DFT results

Tl2SrPuSe4 (P2/m) was studied in r²SCAN+rVV10, where its unit cell volume equals 242.4 Å³ and its number of atoms in the cell equals 8.
orthorhombic Mg2ZnCu2O5 (Imm2) was studied in MACE-MPA-0 (machine-learned potential), where its unit cell volume (20 atoms) equals 243.5 Å³ and its volume per atom equals 12.17 Å³.
tetragonal Ti4IrCu3 (P4mm) was studied in r²SCAN, where its unit cell volume equals 115.5 Å³ and its number of formula units Z equals 1.
rhombohedral InGaZnO4 (R3m) was studied in LDA, where its unit cell volume (hexagonal axes, 21 atoms) equals 238.8 Å³ and its volume per atom equals 11.37 Å³.
hexagonal HfPd2Si (P6_3/mmc) was studied in GAM, where its unit cell volume (8 atoms) equals 130.3 Å³.
orthorhombic Ba3SSe2 (Immm) was studied in r²SCAN+D3(BJ)+SOC, where its unit cell volume equals 419.3 Å³ and its number of formula units Z equals 2.
Within LDA, hexagonal SnCu (P6/mmm) is found to have a unit cell volume of 109.9 Å³ and a number of formula units Z of 3.
Pb3CdTe3S (Pmmm) was studied in r²SCAN+rVV10+SOC, where its unit cell volume (8 atoms) equals 244.2 Å³.